Computed values

Calculations on MnNb2Te4 (space group C2/m) (spins up-up-down) with mBEEF yield a max. atomic spin moment m_s of 4.100 μB and a ΔE vs. the calculation with initially parallel spins of -13.67 meV per Mn atom.

With LDA+U, we obtain for CmO2 (space group Fm-3m) a max. atomic spin moment m_s of 6.060 μB.

With r2SCAN meta-GGA, we obtain for GdKS2 (space group R-3m) a max. atomic spin moment m_s of 6.766 μB.

Calculations on CrIBr2 (space group C2) (spins alternating (100) planes) with r2SCAN meta-GGA yield a max. atomic spin moment m_s of 2.973 μB.

With r²SCAN+rVV10, we obtain for ilmenite-type MnCoO3 a max. atomic spin moment m_s of 2.590 μB.

Calculations on InCrGaF6 (space group C2) with PBEsol+SOC yield a max. atomic spin moment m_s of 3.674 μB and a max. abs. orbital moment on a single atom of 0.018 μB.

Calculations on TiMnCu2S4 (space group Fmm2) with PBEsol+SOC yield a max. atomic spin moment m_s of 3.948 μB and a max. abs. orbital moment on a single atom of 0.004 μB.

Calculations on MoFeSr2O6 (space group P4/mmm) (P4/mmm order with 67% unlike pairs) with HSE06 hybrid DFT (remark: doubtful) yield a max. atomic spin moment m_s of 4.141 μB.

With HSE06 hybrid DFT, we obtain for Hg2Mn4SeTe5 (space group Cm) a max. atomic spin moment m_s of 4.552 μB.

With r²SCANh, we obtain for TiSrF5 (space group C2/c) a max. atomic spin moment m_s of 0.763 μB.

Calculations on Cu2SrF6 (space group P-31m) with r²SCAN+rVV10 yield a max. atomic spin moment m_s of 0.785 μB.

With HSE06 hybrid DFT, we obtain for VScNO (space group P4/mmm) (on the lattice of LuVNO) a max. atomic spin moment m_s of 2.517 μB.

Calculations on MoCs2Cl4I2 (space group I4/mmm) with r2SCAN meta-GGA yield a max. atomic spin moment m_s of 1.500 μB.

With HSE06+D3(BJ), we obtain for ErSeI (space group Pmmn) (remark: not the ground state) a max. atomic spin moment m_s of 2.999 μB.

With r2SCAN meta-GGA, we obtain for AgRuF6 (space group R-3) a max. atomic spin moment m_s of 2.101 μB.

With r²SCAN+D3(BJ), we obtain for orthorhombic CuGeO3 (-1% biaxial strain in the (001) plane) (remark: not the ground state) a max. atomic spin moment m_s of 0.712 μB, a strain energy of 1.401 meV atom⁻¹ and an avg. in-plane stress (+ = tension) of -1.932 GPa.

With DFT (PBEsol), we obtain for Sr2NiReO6 (space group I4/m) (remark: doubtful: two programs disagree under PBEsol) a max. atomic spin moment m_s of 1.348 μB.

Calculations on MnY2S4 (space group Fd-3m) with HSEsol yield a max. atomic spin moment m_s of 4.455 μB.

Calculations on MnB2TiO6 (space group R-3) with AK13 yield a max. atomic spin moment m_s of 4.664 μB.

With rVV10, we obtain for a sheet of CrSeBr (space group P3m1) (1 layer) a max. atomic spin moment m_s of 3.015 μB, a magnetocrystalline anisotropy energy (positive for an easy axis) of -0.017 meV atom⁻¹, an E_MCA/A of the film (> 0 for easy axis) of -0.071 mJ/m² and an orbital part of the moment on the most strongly magnetic element of 0.003 μB.

Calculations on Ga2MnO4 (space group I-4) with EV93 yield a max. atomic spin moment m_s of 4.454 μB. Experiment gives Ga2MnO4 (cubic, Fd-3m) an ordered moment of 3.6 μB (for Mn, 4.2 K).

Calculations on RuRbF6 (space group R-3m) with r²SCAN+D3(BJ)-ATM yield a max. atomic spin moment m_s of 1.825 μB.

With DFT (PBEsol), we obtain for Na2BiFeO4 (space group P2/m) a max. atomic spin moment m_s of 3.795 μB.

With DFT (PBEsol), we obtain for Nb2NiO6 (space group P4_2/mnm) a max. atomic spin moment m_s of 1.510 μB and a configurational energy (Cmmm ordering taken as zero) of -33.00 meV atom⁻¹.